crystal & symmetry & case & functional & DD-RSH-CAM donor ionization energy [eV] & acceptor charge transition level (CTL) of the defect above E$_V$ in DD-RSH-CAM [eV] & deepest defect level from the nearest band edge (DD-RSH-CAM) [eV] \\
\hline
aluminum orthotantalate & C2/m, monoclinic & Zr at the Ta position (Zr$_\text{Ta}$) & the study of a defect in DD-RSH-CAM (with r2SCAN's lattice and size correction) & 6.25 & 2.73 & 2.73 \\